Computed values

NiPt8 (space group I4/mmm, tetragonal) | DFT-r2SCAN | mass density 20.03 g/cm^3 | signed distance to the hull of all other phases (positive above) 1 meV/atom | cohesive energy per atom 5.61 eV per atom | N(E_F) 1.03 per eV per atom
amorphous Ta58Bi25Zn9Ti8 oxide | r2SCAN+rVV10 (remark: a learned potential made the glass) | ρ 7.585 g/cm^3 | elastic modulus (E) 69.2 GPa | mean cation coordination number 5.49 | average bond length 2.049 Å | formation energy E_f -2.63 eV per atom
Hf3Mn3C (space group Fd-3m, cubic) | DFT-r2SCAN | mass density 10.64 g/cm^3 | signed distance to the hull of all other phases (positive above) 59 meV/atom | cohesive energy per atom 5.59 eV per atom | N(E_F) 0.57 per eV per atom
BaBi2S6 (space group P-31m, trigonal) | DFT-HSE06 | mass density 4.611 g/cm^3 | average nearest-neighbour interatomic distance 2.666 Å | unit cell dimension a 6.693 Å | lattice parameter c 6.941 Å | S–neighbour distance averaged over the 2 closest atoms 2.599 Å